Calculated properties

AgCdInSe3 (Cm), Cd on In's site by HSE06 → (0/1-) level relative to the valence band maximum 0.02 eV, (0/1-) level's depth below the conduction band minimum 0.72 eV
hafnium oxide (HfO2) (Pca21, No. 29), zirconium atom occupying a hafnium lattice site by HSE06 → (0/4-) level relative to the valence band maximum 5.55 eV, (0/4-) level's depth below the conduction band minimum 0.53 eV
Zn3LaAs3 (Pnma, No. 62), oxygen atom occupying an arsenic lattice site, Wyckoff position 4c at (0.41, 0.25, 0.38) by r²SCAN with HSE06 band edges → (1+/0) level relative to the valence band maximum 0.44 eV, (1+/0) level's depth below the conduction band minimum 0.01 eV
amorphous Zn20Sn20O60, electrons trapped by the film itself, site average by HSE06 (remark: this method failed its lab check; a learned potential made the glass; only 1 of 6 sites gave a value) → (0/2-) level relative to the valence band maximum 3.18 eV, (0/2-) level's depth below the conduction band minimum -0.51 eV
Be2CdSe3 (Fdd2, No. 43), antisite cadmium on the selenium sublattice, Wyckoff position 16b at (0.03, 0.42, 0.62) by r²SCAN with HSE06 band edges → (1-/2-) level relative to the valence band maximum 3.29 eV, (1-/2-) level's depth below the conduction band minimum 0.05 eV
Cu2CdSiSe4 (Pmn21), Cd on Cu's site by HSE06 (remark: further charges may be stable) → (1+/0) level relative to the valence band maximum 1.55 eV, (1+/0) level's depth below the conduction band minimum 0.02 eV
neodymium iodate (Nd(IO3)3) (P21/c, No. 14), sulfur atom occupying an oxygen lattice site, Wyckoff position 4e at (0.33, 0.59, 0.88) by DD-RSH-CAM (remark: 4f levels left out) → (4+/3+) level relative to the valence band maximum 2.14 eV, (4+/3+) level's depth below the conduction band minimum 4.17 eV, (3+/0) level relative to the valence band maximum 2.41 eV, (3+/0) level's depth below the conduction band minimum 3.90 eV
Ba2AsSe3Br (Pnma, No. 62), oxygen atom occupying a bromine lattice site by HSE06 (remark: further charges may be stable) → (0/1-) level relative to the valence band maximum 0.31 eV, (0/1-) level's depth below the conduction band minimum 2.29 eV
Mg2TeSe (Cm), interstitial Se by r²SCAN+rVV10 with HSE06 band edges → (0/1-) level relative to the valence band maximum 2.23 eV, (0/1-) level's depth below the conduction band minimum 0.79 eV, (1-/2-) level relative to the valence band maximum 2.32 eV, (1-/2-) level's depth below the conduction band minimum 0.69 eV
disilicon dinitride oxide (Si2N2O) (Cmc21, No. 36), pair made of antisite nitrogen on the oxygen sublattice and an oxygen-site vacancy by PBE0 (remark: at or just beyond a band edge in HSE06) → (2-/3-) level relative to the valence band maximum 7.04 eV, (2-/3-) level's depth below the conduction band minimum 0.32 eV
MgBaO2 (Cmcm, No. 63), antisite barium on the magnesium sublattice by r²SCAN with HSE06 band edges → (1+/0) level relative to the valence band maximum 1.24 eV, (1+/0) level's depth below the conduction band minimum 3.45 eV
Sc4SeS5 (C2/m, No. 12), nitrogen atom occupying a selenium lattice site by r²SCAN with HSE06 band edges (remark: further charges may be stable) → (0/1-) level relative to the valence band maximum 0.11 eV, (0/1-) level's depth below the conduction band minimum 0.88 eV
AlLiK2H6 (R-3m, No. 166), lithium interstitial by HSE06 → (1+/0) level relative to the valence band maximum 3.59 eV, (1+/0) level's depth below the conduction band minimum 0.10 eV
ZnMgSe2 (I-42d, No. 122), magnesium-site vacancy by HSE06 (remark: further charges may be stable) → (2+/0) level relative to the valence band maximum 0.69 eV, (2+/0) level's depth below the conduction band minimum 2.37 eV, (0/1-) level relative to the valence band maximum 1.11 eV, (0/1-) level's depth below the conduction band minimum 1.95 eV, (1-/2-) level relative to the valence band maximum 1.18 eV, (1-/2-) level's depth below the conduction band minimum 1.88 eV
alpha-alumina, pair made of a calcium atom occupying an aluminum lattice site and a nitrogen atom occupying an oxygen lattice site by PBE0 → (0/1-) level relative to the valence band maximum 2.67 eV, (1-/2-) level relative to the valence band maximum 4.56 eV
Ga2Ag2Se3S (C2, No. 5), fluorine atom occupying a sulfur lattice site by r²SCAN with HSE06 band edges → (1+/1-) level relative to the valence band maximum 1.25 eV, (1+/1-) level's depth below the conduction band minimum 0.40 eV